Crystal; Symmetry; System; Functional; Remark; Result
Ca2NiAu; No. 38; -; r2SCAN; -; net magnetization 0.00 μB/atom
Ti4Pt3NiGe4; No. 115; Sb dopant on a Ge site (4-fold site), 1 in 16; HSE06; -; "calculated maximum gap around the Fermi energy 0.932 eV; calculated energy gap between occupied and unoccupied states 0.000 eV"
CsMgPO4; No. 14; -; r2SCAN with spin–orbit coupling; -; "SOC-induced valence-band spin splitting 0.00 meV; spin-splitting coefficient αVB 0.00 eV Å; conduction-band spin splitting 0.00 meV; k-linear conduction-band spin-splitting coefficient 0.00 eV Å"
CuZnAl; No. 44; -; r2SCAN; -; "C_abs/V of a small sphere in water (400–700 nm) 9.3 μm²/μm³; C_abs/V of a small sphere in water (700–1350 nm) 2.3 μm²/μm³"
Y2ScGa2; No. 12; -; r2SCAN; -; "logarithmic derivative of the magnetic moment with respect to volume 0.82; bulk modulus under hydrostatic loading 65.0 GPa"
Sr5Ge2P6; Pbam; -; r2SCAN+rVV10; -; "Drude plasma energy ħΩ_p 0.38 eV; √⟨v_F²⟩ 2.68 ×10⁵ m/s; minimum plasma energy ħω_p 0.17 eV; Drude plasma energy (maximum over directions) 0.53 eV; product of resistivity and electron mean free path along the most favourable axis 552 ×10⁻¹⁶ Ω m²"
SrP2O6; No. 2; -; r2SCAN shifted to the HSE06 gap; -; "refractive index at 589 nm in a direction 55° from the b axis 1.56; index of refraction at 589 nm for light polarized 37° from the c-axis 1.58; refractive index for 589 nm light polarised at an angle of 22° to the a-axis 1.59"
Sr3In2Ge; No. 63; -; r2SCAN; -; "Drude plasma energy ħΩ_p 2.47 eV; √⟨v_F²⟩ 4.39 ×10⁵ m/s; λ × ρ0 37.5 ×10⁻¹⁶ Ω m²; minimum plasma energy ħω_p 0.97 eV; Drude plasma energy (maximum over directions) 3.95 eV; product of resistivity and electron mean free path along the most favourable axis 15.1 ×10⁻¹⁶ Ω m²"
BaTe2O6; No. 63; n-type carriers; r2SCAN with spin–orbit coupling; -; "thermoelectric power at 300 K and a carrier density of 1e+18 cm⁻³ -517 μV K⁻¹; thermoelectric power at 300 K and a carrier density of 1e+19 cm⁻³ -320 μV K⁻¹; thermoelectric power at 300 K and a carrier density of 1e+20 cm⁻³ -141 μV K⁻¹; thermoelectric power at 300 K and a carrier density of 1e+21 cm⁻³ -38 μV K⁻¹"
CoSc7Br12; No. 148; -; r2SCAN+rVV10; -; net magnetization 0.00 μB/atom
(BF3)(CF4)2(SeF4); No. 1; (0 1 0)-oriented surface; r2SCAN+D4; -; surface energy γ 0.07 J/m²
MgSc2Mn; P4/mmm; -; PBEsol; -; lowest optical phonon frequency at Γ (imaginary shown as negative) 134.3 cm-1
ZnSnTeO6; No. 163; -; r2SCAN; -; "ab-plane effective electron mass 0.24 m0; c-axis electron effective mass 0.23 m0"
BaIrGa; No. 129; -; r2SCAN+rVV10; -; "1L electron affinity 2.02 eV; geometric thickness of one layer (without vdW radii) 4.96 Å; lattice strain on going from bulk to free-standing monolayer -0.7 %; interlayer d-spacing of the bulk 8.01 Å; shortest interlayer contact distance d_min 4.37 Å"
NbNiTeSe; Pmna; -; r2SCAN+rVV10; -; D(EF) with spin-orbit interaction 0.43 per eV per atom
Ca2TiO4; No. 91; -; HSE06; -; calculated E_gap 4.93 eV
NbVW2; Immm; -; r2SCAN; -; "mean net atomic charge of Nb from Bader analysis 0.49 e; mean net atomic charge of V from Bader analysis 0.62 e; mean net atomic charge of W from Bader analysis -0.56 e"
Ba4BiPO; No. 107; -; r2SCAN+rVV10 and r2SCAN; -; "electron polaron coupling constant α 1.30; polaron binding energy for electrons 27 meV; polaron mass for electrons 0.33 m0; dimensionless Fröhlich hole–phonon coupling constant 1.59; hole polaron binding energy 33 meV; polaron-renormalized hole effective mass 0.52 m0"
2H-TaSe2; -; -0.8% uniaxial strain along [1-100]; rVV10; -; lowest optical phonon frequency at Γ (imaginary shown as negative) 15.54 cm-1
Fm-3m Cu(111) on C2/m Ga4GeO8(20-1); -; -; r2SCAN+rVV10 with HSE06 band edges; this method failed a lab check: a barrier's change between two metals on one substrate; "Schottky barrier to the conduction band -0.22 eV; Schottky barrier to the valence band 4.47 eV"
Pd3Ag8; No. 12; -; r2SCAN; -; "mean net atomic charge of Pd from Bader analysis -0.20 e; mean net atomic charge of Ag from Bader analysis 0.08 e"
SrCuBi; No. 194; -; PBEsol; -; mean atomic volume 26.7 Å³/atom
La2CoNi5Cu4; Cmmm; -; HSE06; -; "spin polarisation near the Fermi level 9.27 %; highest spin magnetic moment among all atomic sites 1.900 μB"
monoclinic Cu2GeS3; Cc; -; HSE06; -; mean atomic volume 18.6 Å³/atom
Er2Co(SO4)2(TeO3)2; No. 2; -; r2SCAN+U; -; "erbium 5d occupation number per atom 1.1; occupied Er 5d band center relative to the valence band maximum -4.17 eV; cobalt 3d occupation number per atom 7.2; occupied Co 3d band center relative to the valence band maximum -2.26 eV; tellurium 5s occupation number per atom 1.3; occupied Te 5s band center relative to the valence band maximum -8.32 eV"
SrCa2Zn4; Immm; -; r2SCAN; metallic, and in good metals electrons carry most of the heat; "ratio of bulk modulus to shear modulus 3.05; longitudinal speed of sound 3.58 km s⁻¹; sound velocity vT (shear mode) 1.71 km s⁻¹; Debye-averaged speed of sound 1.92 km s⁻¹; ΘD 194 K; minimum lattice thermal conductivity κ_min 0.45 W/mK"
Ag6W3O8(TeO3)4; C2/c; Mn on Te's site, site 8f at 0.08 0.36 0.04, in equilibrium with the phases into which the crystal would decompose; r2SCAN with HSE06 band edges; -; "formation energy in the -2 charge state with the Fermi level at the valence band maximum 6.82 eV; formation energy in the -3 charge state with the Fermi level at the valence band maximum 10.89 eV"
CsNb2O4; No. 25; -; r2SCAN; -; mean atomic volume 16.1 Å³/atom
ZrPt4Pd (0 1 0); No. 63; 11.9 Å film; r2SCAN+SOC; -; work function Φ 4.74 eV
Ra2InRuO6; No. 225; -; r2SCAN; -; "calculated direct gap Eg^dir 1.30 eV; calculated band-gap energy (incl. SOC) 1.26 eV"
Be2GeO4 (1 0 3); No. 82; -; r2SCAN; may be polar; surface energy γ 1.78 J/m²
Hf0.75Zr0.25O2; No. 61; random-alloy phase; r2SCAN; -; mean atomic volume 11.1 Å³/atom